| Crystal | Space group | Functional | Remark | Result |
|---|---|---|---|---|
| CaMg4 | Immm, orthorhombic | r²SCAN | - | unit cell volume (10 atoms) 263.3 Å³; volume per atom 26.33 Å³ |
| SrFeGe | Cmcm, orthorhombic | GGA-PBE | - | unit cell volume 583.4 Å³; number of formula units Z 8 |
| YTeBr | P4/nmm, tetragonal | r²SCAN | - | unit cell volume (Z = 2) 167.0 Å³; volume per atom 27.83 Å³ |
| CaCuAl | P-62m, hexagonal | r²SCAN | - | unit cell volume 177.9 Å³; number of atoms in the cell 9; volume per atom 19.76 Å³ |
| VCrB4 | Immm | r²SCAN | - | unit cell volume 94.44 Å³; number of formula units Z 2 |
| Tl3BiSc2Te6 | C2/m, monoclinic | r2SCAN+rVV10 | - | unit cell volume 778.3 Å³; number of formula units Z 2 |
| Sc3Ga5N8 | I-4m2, tetragonal | r²SCAN | - | unit cell volume (32 atoms) 403.1 Å³ |
| LuSF | R-3m, rhombohedral | r²SCAN | - | unit cell volume (hexagonal axes, 18 atoms) 329.2 Å³ |
| Ca2MgCdO4 | Cmmm, orthorhombic | GGA-PBEsol | - | unit cell volume 197.6 Å³; number of formula units Z 2; volume per atom 12.35 Å³ |
| ZnSi | Pnma | GGA-PBEsol | - | unit cell volume 128.5 Å³; number of formula units Z 4 |
| trigonal Ti2C | R-3m, rhombohedral | GGA-PBEsol | - | unit cell volume (hexagonal axes) 115.6 Å³; number of atoms in the cell 9; volume per atom 12.84 Å³ |
| PuCo2 | Fd-3m, cubic | r²SCAN | doubtful | unit cell volume 352.8 Å³; number of formula units Z 8; volume per atom 14.70 Å³ |
| hexagonal FeGe | P6/mmm, hexagonal | LDA | - | unit cell volume 80.46 Å³; number of formula units Z 3 |
| HfGeSi2O8 | I-4m2 | GGA-PBE | - | unit cell volume (24 atoms) 252.1 Å³ |
| ZnSnC8O8N12H20Cl4 | P-1, triclinic | HSE06+D3 | - | unit cell volume (54 atoms) 581.6 Å³ |
| BiSb7Te12 | C2/m, monoclinic | r2SCAN+rVV10 | - | unit cell volume (Z = 4) 2650 Å³ |
| GeC | R-3m, rhombohedral | PBE+D3(BJ) | - | unit cell volume (hexagonal axes) 150.4 Å³; number of atoms in the cell 12 |
| A15 V3Sb | - | GGA-PBE | - | unit cell volume (Z = 2) 120.3 Å³ |
| WTiS3Se | P3m1 | PBE+D3(BJ) | - | unit cell volume (Z = 2) 220.8 Å³ |
| Y2CoCuGe4 | Amm2, orthorhombic | r²SCAN | - | unit cell volume 286.7 Å³; number of atoms in the cell 16; volume per atom 17.92 Å³ |
| ZrSe3 | P21/m | MS2 | - | unit cell volume 197.8 Å³; number of formula units Z 2; volume per atom 24.72 Å³ |
| Ag2FBr | R-3m, rhombohedral | PET-MAD-S 1.6 (machine-learned potential) | - | unit cell volume (hexagonal axes, 12 atoms) 225.0 Å³ |
| ScGaZnO4 | R3m, rhombohedral | PET-MAD-S 1.6 (machine-learned potential) | - | unit cell volume (hexagonal axes) 236.6 Å³; number of atoms in the cell 21 |
| Hf3ZrP4O2 | Amm2, orthorhombic | r²SCAN | - | unit cell volume (20 atoms) 515.6 Å³ |
| BeCd2O3 | Cmc21 | GGA-PBEsol | - | unit cell volume 287.6 Å³; number of atoms in the cell 24; volume per atom 11.98 Å³ |
| Na2Li2SrP2 | R-3m, rhombohedral | r²SCAN | - | unit cell volume (hexagonal axes, Z = 3) 436.5 Å³; volume per atom 20.79 Å³ |
| Pd2SbTe6 | R-3 | r2SCAN+rVV10 | - | unit cell volume (hexagonal axes) 712.3 Å³; number of formula units Z 3 |
| In | I-43d, cubic | r2SCAN+rVV10 | - | unit cell volume 309.6 Å³; number of atoms in the cell 12; volume per atom 25.80 Å³ |
| GaFeTa2O8 | Cm, monoclinic | r²SCAN | - | unit cell volume 304.1 Å³; number of formula units Z 2 |
| Ag2In2TeSe3 | C2, monoclinic | HSE | - | unit cell volume 475.0 Å³; number of atoms in the cell 16 |
| Hf2SeS | P-3m1 | r2SCAN+rVV10 | - | unit cell volume 286.0 Å³; number of formula units Z 4 |
| KNaSbAsF10 | P1, triclinic | r2SCAN+rVV10 | - | unit cell volume (Z = 2) 438.8 Å³ |